{"compound": "La5B2N6", "space_group": "C2/m", "system": "neutral N vacancy (VN), site 4i at 0.34 0 0.92, N-rich", "method": "r²SCAN", "formation energy before geometry optimization [eV]": 3.51}
{"compound": "Ge11Si18As3", "space_group": "P1", "system": "neutral Ge vacancy, site 1a at 0.9 0.32 0.31, Ge-rich", "method": "r²SCAN", "remark": "ends as As on Ge's site beside a vacancy of As", "formation energy before geometry optimization [eV]": 2.56}
{"compound": "Mo2Ni9Zn", "space_group": "P4/mmm", "system": "neutral Ni vacancy (VNi), site 1c at 0.5 0.5 0, Ni-rich", "method": "r²SCAN", "formation energy before geometry optimization [eV]": 1.39}
{"compound": "La6P2Se3S", "space_group": "C2/m", "system": "neutral Se vacancy, site 4i at 0.33 0 0.67, Se-rich", "method": "r2SCAN+rVV10", "formation energy before geometry optimization [eV]": 5.15}
{"compound": "YOF", "space_group": "P2_1/c", "system": "neutral O vacancy (VO), O-rich", "method": "r²SCAN", "formation energy before geometry optimization [eV]": 7.20, "net magnetic moment change Δμ [μB]": 0.0}
{"compound": "alpha-Cu3V2O8", "space_group": "P-1", "system": "neutral V vacancy, V-rich", "method": "r²SCAN", "formation energy before geometry optimization [eV]": 15.12, "net magnetic moment change Δμ [μB]": 1}
{"compound": "monoclinic SrAl2O4", "system": "neutral Al vacancy (VAl), site 2a at 0.2 0.32 0.32, Al-rich", "method": "r²SCAN", "formation energy before geometry optimization [eV]": 13.84, "net magnetic moment change Δμ [μB]": 1}
{"compound": "perovskite-type ErRh3B", "system": "neutral Er vacancy (VEr), Er-rich", "method": "r²SCAN", "formation energy before geometry optimization [eV]": 6.73}
{"compound": "Cu6InO8", "space_group": "Fm-3m", "system": "neutral In vacancy (VIn), In-rich", "method": "r²SCAN", "formation energy before geometry optimization [eV]": 7.73}
{"compound": "cubic GaMo4Se8", "system": "neutral Mo vacancy (VMo), Mo-rich", "method": "r²SCAN", "formation energy before geometry optimization [eV]": 2.64, "net magnetic moment change Δμ [μB]": 0.0}
{"compound": "LiPbP3O9", "space_group": "P-1", "system": "neutral O vacancy, site 2i at 0.43 0.43 0.84, O-rich", "method": "r²SCAN", "formation energy before geometry optimization [eV]": 4.56, "net magnetic moment change Δμ [μB]": 0.0}
{"compound": "TbHg", "space_group": "Pm-3m", "system": "neutral Tb vacancy (VTb), Tb-rich", "method": "r²SCAN", "formation energy before geometry optimization [eV]": 1.87}
{"compound": "Y4Ru3Au", "space_group": "P4/mmm", "system": "neutral Au vacancy, Au-rich", "method": "r²SCAN", "formation energy before geometry optimization [eV]": 1.85, "net magnetic moment change Δμ [μB]": 0.0}
{"compound": "LaRu2Si2", "space_group": "I4/mmm", "system": "neutral Si vacancy (VSi), Si-rich", "method": "r²SCAN", "formation energy before geometry optimization [eV]": 4.89, "net magnetic moment change Δμ [μB]": 0.0}
{"compound": "Ba5CrN5", "space_group": "C2/m", "system": "neutral Ba vacancy, site 4i at 0.34 0 0.01, Ba-rich", "method": "r2SCAN+rVV10", "formation energy before geometry optimization [eV]": 3.99}
{"compound": "ZrB12", "space_group": "Fm-3m", "system": "neutral B vacancy, B-rich", "method": "r²SCAN", "formation energy before geometry optimization [eV]": 3.65, "net magnetic moment change Δμ [μB]": 0.0}
{"compound": "V8N", "space_group": "P4_2/mnm", "system": "neutral N vacancy (Vac_N), N-rich", "method": "r²SCAN", "formation energy before geometry optimization [eV]": 4.32, "net magnetic moment change Δμ [μB]": 0.1}
{"compound": "ordered MgTe0.25Se0.5S0.25", "space_group": "P-4m2", "system": "neutral Se vacancy (VSe), Se-rich", "method": "r2SCAN+rVV10", "formation energy before geometry optimization [eV]": 4.90, "net magnetic moment change Δμ [μB]": 0.0}
{"compound": "Ca3AlO", "space_group": "Pm-3m", "system": "neutral Al vacancy, Al-rich", "method": "r²SCAN", "formation energy before geometry optimization [eV]": 1.22, "net magnetic moment change Δμ [μB]": -1.5}
{"compound": "milotaite (PdSbSe)", "system": "neutral Se vacancy (VSe), Se-rich", "method": "r²SCAN", "formation energy before geometry optimization [eV]": 2.03, "net magnetic moment change Δμ [μB]": 0.0}